DFT results

HoAuSn (F-43m), conduction-band electrons; r2SCAN+SOC (remark: The undoped crystal's own electrons and holes change the coefficient by 10 μV/K or more up to 10²⁰ per cm³ at 300 K, up to 10²⁰ at 600 K and up to 10²⁰ at 900 K, and the second set's often at heavier doping and lower temperature too. Those values hang on the overlap, and on giving electrons and holes the same relaxation time. r2SCAN can close a real gap. In the DFT code and without spin-orbit coupling, HSE06 gives these bands a gap of 0.21 eV); largest ratio of power factor to scattering time at 300 K: 12 ×10¹⁰ W/(m K² s); largest ratio of power factor to scattering time at 600 K: 33 ×10¹⁰ W/(m K² s); largest ratio of power factor to scattering time at 900 K: 57 ×10¹⁰ W/(m K² s)
Cu2HfTe3 (C2/m), electrons; r2SCAN+SOC (remark: The undoped crystal's own electrons and holes change the coefficient by 10 μV/K or more up to 10¹⁹ per cm³ at 300 K, up to 10²⁰ at 600 K and up to 10²⁰ at 900 K, and the second set's often at heavier doping and lower temperature too. Those values, of which some even have their sign reversed, hang on the gap, and on giving electrons and holes the same relaxation time. r2SCAN usually makes a gap too narrow. HSE06 gives these bands a gap of 0.41 eV); largest ratio of power factor to scattering time at 300 K: 8.8 ×10¹⁰ W/(m K² s); largest ratio of power factor to scattering time at 600 K: 19 ×10¹⁰ W/(m K² s); largest ratio of power factor to scattering time at 900 K: 25 ×10¹⁰ W/(m K² s)
RuSi₂ (Cmce), hole-type charge carriers; HSE06+SOC; maximum power factor divided by relaxation time at 300 K with a Seebeck coefficient magnitude of at least 100 μV/K: 1.7 ×10¹⁰ W/(m K² s)
half-Heusler ThPtSn, hole-type charge carriers; r2SCAN+SOC (remark: The undoped crystal's own electrons and holes change the coefficient by 10 μV/K or more up to 10¹⁸ per cm³ at 600 K and up to 10¹⁹ at 900 K, and the second set's often at heavier doping and lower temperature too. Those values hang on the gap, and on giving electrons and holes the same relaxation time. HSE06 gives these bands a gap of 0.95 eV); largest ratio of power factor to scattering time at 300 K: 22 ×10¹⁰ W/(m K² s); largest ratio of power factor to scattering time at 600 K: 56 ×10¹⁰ W/(m K² s); largest ratio of power factor to scattering time at 900 K: 82 ×10¹⁰ W/(m K² s)
Sb₂TeSe₂ (R3m), hole-type charge carriers; HSE06+SOC; largest ratio of power factor to scattering time at 300 K: 23 ×10¹⁰ W/(m K² s); largest ratio of power factor to scattering time at 600 K: 53 ×10¹⁰ W/(m K² s); largest ratio of power factor to scattering time at 900 K: 84 ×10¹⁰ W/(m K² s)
Dion–Jacobson layered perovskite CsBa₂Nb₃O₁₀, hole-type charge carriers; r2SCAN+SOC; largest ratio of power factor to scattering time at 300 K: 8.7 ×10¹⁰ W/(m K² s); largest ratio of power factor to scattering time at 600 K: 25 ×10¹⁰ W/(m K² s); largest ratio of power factor to scattering time at 900 K: 37 ×10¹⁰ W/(m K² s)
TmH3 (P-3c1), holes; HSE; largest ratio of power factor to scattering time at 300 K: 2.4 ×10¹⁰ W/(m K² s); largest ratio of power factor to scattering time at 600 K: 6.7 ×10¹⁰ W/(m K² s); largest ratio of power factor to scattering time at 900 K: 12 ×10¹⁰ W/(m K² s)
Cu₂HgSnTeS₃ (Cm), conduction-band electrons; r2SCAN+SOC (remark: The undoped crystal's own electrons and holes change the coefficient by 10 μV/K or more up to 10¹⁸ per cm³ at 300 K, up to 10¹⁹ at 600 K and up to 10²⁰ at 900 K, and the second set's often at heavier doping and lower temperature too. Those values hang on the gap, and on giving electrons and holes the same relaxation time. r2SCAN usually makes a gap too narrow. HSE06 gives these bands a gap of 0.51 eV); largest ratio of power factor to scattering time at 300 K: 2.2 ×10¹⁰ W/(m K² s); largest ratio of power factor to scattering time at 600 K: 8.2 ×10¹⁰ W/(m K² s); largest ratio of power factor to scattering time at 900 K: 18 ×10¹⁰ W/(m K² s)
InAlSnF₆ (Cm), hole-type charge carriers; HSE06+SOC; largest ratio of power factor to scattering time at 300 K: 18 ×10¹⁰ W/(m K² s); largest ratio of power factor to scattering time at 600 K: 19 ×10¹⁰ W/(m K² s); largest ratio of power factor to scattering time at 900 K: 16 ×10¹⁰ W/(m K² s)
HgC4N2H4Br2 (C2/m), electrons; r2SCAN+SOC; largest ratio of power factor to scattering time at 300 K: 5.1 ×10¹⁰ W/(m K² s); largest ratio of power factor to scattering time at 600 K: 10 ×10¹⁰ W/(m K² s); largest ratio of power factor to scattering time at 900 K: 12 ×10¹⁰ W/(m K² s)
ordered Ba₀.₇₅Ca₀.₂₅O (Amm2), hole-type charge carriers; HSE06+SOC; largest ratio of power factor to scattering time at 300 K: 26 ×10¹⁰ W/(m K² s); largest ratio of power factor to scattering time at 600 K: 65 ×10¹⁰ W/(m K² s); largest ratio of power factor to scattering time at 900 K: 100 ×10¹⁰ W/(m K² s)
cubic lithium cesium molybdate, hole-type charge carriers; HSE06+SOC; largest ratio of power factor to scattering time at 300 K: 32 ×10¹⁰ W/(m K² s); largest ratio of power factor to scattering time at 600 K: 44 ×10¹⁰ W/(m K² s); largest ratio of power factor to scattering time at 900 K: 46 ×10¹⁰ W/(m K² s)
Ba₃P₆O₆N₈ (P-3), hole-type charge carriers; HSE06+SOC; largest ratio of power factor to scattering time at 300 K: 9.0 ×10¹⁰ W/(m K² s); largest ratio of power factor to scattering time at 600 K: 17 ×10¹⁰ W/(m K² s); largest ratio of power factor to scattering time at 900 K: 22 ×10¹⁰ W/(m K² s)
ScInS₃ (Cmc2₁), conduction-band electrons; r2SCAN+SOC; largest ratio of power factor to scattering time at 300 K: 23 ×10¹⁰ W/(m K² s); largest ratio of power factor to scattering time at 600 K: 43 ×10¹⁰ W/(m K² s); largest ratio of power factor to scattering time at 900 K: 51 ×10¹⁰ W/(m K² s)
Sr₄PdTi₃O₁₂ (P-1), conduction-band electrons; HSE06+SOC; largest ratio of power factor to scattering time at 300 K: 7.2 ×10¹⁰ W/(m K² s); largest ratio of power factor to scattering time at 600 K: 19 ×10¹⁰ W/(m K² s); largest ratio of power factor to scattering time at 900 K: 34 ×10¹⁰ W/(m K² s)
Er₂MgGe₂ (P4/mbm), hole-type charge carriers; r2SCAN+SOC (remark: The undoped crystal's own electrons and holes change the coefficient by 10 μV/K or more up to 10²¹ per cm³ at 300 K, up to 10²¹ at 600 K and up to 10²¹ at 900 K, and the second set's often at heavier doping and lower temperature too. Those values hang on the overlap, and on giving electrons and holes the same relaxation time. r2SCAN can close a real gap. In the DFT code and without spin-orbit coupling, HSE06 gives these bands no gap); largest ratio of power factor to scattering time at 300 K: 0.068 ×10¹⁰ W/(m K² s); largest ratio of power factor to scattering time at 600 K: 0.25 ×10¹⁰ W/(m K² s); largest ratio of power factor to scattering time at 900 K: 0.58 ×10¹⁰ W/(m K² s)
Pb2ZrTiO6 (Cm), electrons; HSE06+SOC; largest ratio of power factor to scattering time at 300 K: 8.4 ×10¹⁰ W/(m K² s); largest ratio of power factor to scattering time at 600 K: 25 ×10¹⁰ W/(m K² s); largest ratio of power factor to scattering time at 900 K: 40 ×10¹⁰ W/(m K² s)
C₄H₁₀CuIN₂ (C2/m), conduction-band electrons; r2SCAN+SOC; largest ratio of power factor to scattering time at 300 K: 3.8 ×10¹⁰ W/(m K² s); largest ratio of power factor to scattering time at 600 K: 10 ×10¹⁰ W/(m K² s); largest ratio of power factor to scattering time at 900 K: 19 ×10¹⁰ W/(m K² s)
K₂ZnSi₂O₆ (C222₁), hole-type charge carriers; HSE06+SOC (remark: The holes are so heavy that they may hop rather than move in bands, which the calculation assumes); largest ratio of power factor to scattering time at 300 K: 9.8 ×10¹⁰ W/(m K² s); largest ratio of power factor to scattering time at 600 K: 11 ×10¹⁰ W/(m K² s); largest ratio of power factor to scattering time at 900 K: 12 ×10¹⁰ W/(m K² s)
Cd2As3I (C2/c), holes; r2SCAN+SOC (remark: The undoped crystal's own electrons and holes change the coefficient by 10 μV/K or more up to 10¹⁸ per cm³ at 900 K, and the second set's often at heavier doping and lower temperature too. Those values hang on the gap, and on giving electrons and holes the same relaxation time. r2SCAN usually makes a gap too narrow. HSE06 gives these bands a gap of 1.44 eV); maximum power factor divided by relaxation time at 300 K with a Seebeck coefficient magnitude of at least 100 μV/K: 12 ×10¹⁰ W/(m K² s)
BaCuScTe3 (Cmcm), electrons; HSE06+SOC; largest ratio of power factor to scattering time at 300 K: 3.6 ×10¹⁰ W/(m K² s); largest ratio of power factor to scattering time at 600 K: 9.9 ×10¹⁰ W/(m K² s); largest ratio of power factor to scattering time at 900 K: 18 ×10¹⁰ W/(m K² s)
Li₂Ga₂GeS₆ (Fdd2), hole-type charge carriers; HSE06+SOC; largest ratio of power factor to scattering time at 300 K: 6.0 ×10¹⁰ W/(m K² s); largest ratio of power factor to scattering time at 600 K: 13 ×10¹⁰ W/(m K² s); largest ratio of power factor to scattering time at 900 K: 17 ×10¹⁰ W/(m K² s)
LiB13C2 (Imma), holes; r2SCAN+SOC; maximum power factor divided by relaxation time at 300 K with a Seebeck coefficient magnitude of at least 100 μV/K: 6.0 ×10¹⁰ W/(m K² s)
K₃Na₂LiTeO₆ (Cc), hole-type charge carriers; HSE06+SOC (remark: The holes are so heavy that they may hop rather than move in bands, which the calculation assumes); largest ratio of power factor to scattering time at 300 K: 6.4 ×10¹⁰ W/(m K² s); largest ratio of power factor to scattering time at 600 K: 7.1 ×10¹⁰ W/(m K² s); largest ratio of power factor to scattering time at 900 K: 6.6 ×10¹⁰ W/(m K² s)